Computed values

| Formula | Symmetry | System | Functional | Remark | Result |
|---|---|---|---|---|---|
| Sr2ZnTiO5 | Ima2 | - | r2SCAN | - | density 5.03 g/cm³; energy above competing phases 58 meV/atom; cohesive energy 5.57 eV/atom |
| BaPdF4 | I4/mcm | p-type carriers | HSE06+SOC | The holes are so heavy that they may hop rather than move in bands, which the calculation assumes | Seebeck coefficient at 300 K (doping 1e+18 per cm³) 812 μV/K; Seebeck coefficient at 300 K (doping 1e+19 per cm³) 614 μV/K; Seebeck coefficient at 300 K (doping 1e+20 per cm³) 416 μV/K; Seebeck coefficient at 300 K (doping 1e+21 per cm³) 218 μV/K |